Calculated properties

lithium niobite (space group P6$_{3}$/mmc), substitutional tin on the niobium site (SnNb), site fraction 1/8 by r2SCAN+rVV10 (remark: doubtful: the moment doesn't fit the electron count, so bands are partly filled on this k-mesh) -> net spin moment of the cell 0.875 μB, largest spin moment on one atom 0.068 μB
MgZn$_{6}$O$_{7}$ (space group Imm2), neutral missing zinc atom (VZn) (site 2 of 3), 28 atoms per supercell by optB88-vdW -> net spin moment of the cell 1.903 μB, largest spin moment on one atom 0.361 μB
Rb2Ba3Cu2Sb2S10 (space group P-1), As substituting for S (next to 1 Sb), 1 in 20 by LDA (remark: doubtful) -> net spin moment of the cell 0.333 μB, largest spin moment on one atom 0.161 μB
baddeleyite-type TaNO, substitutional lutetium on the tantalum site (LuTa), with 6.25% lutetium by r2SCAN -> net spin moment of the cell 2 μB, largest spin moment on one atom 0.422 μB
GaAlNP (space group Pmn2$_{1}$), neutral interstitial nitrogen ($\mathrm{N_{i}}$), 32 atoms per supercell by MS-B86bl (remark: doubtful) -> net spin moment of the cell 1 μB, largest spin moment on one atom 0.264 μB
silica (space group P1), substitutional niobium on the silicon site (NbSi) (site 2 of 4), with 25% niobium by r2SCAN -> net spin moment of the cell 1 μB
LaFe2Si (space group R3m), neutral Si vacancy, 32-atom cell by MGGAC (remark: doubtful) -> net spin moment of the cell 32.08 μB
trititanium aluminide (space group P6$_{3}$/mmc), substitutional silver on the titanium site (AgTi), site fraction 1/18 by PBEsol (remark: doubtful) -> net spin moment of the cell 0.216 μB, largest spin moment on one atom 0.019 μB
zinc-blende ZnSe (space group F-43m), Ge substituting for Se, 1 in 16 by PBEsol (remark: doubtful: the moment doesn't fit the electron count, so bands are partly filled on this k-mesh) -> net spin moment of the cell 0.889 μB, largest spin moment on one atom 0.187 μB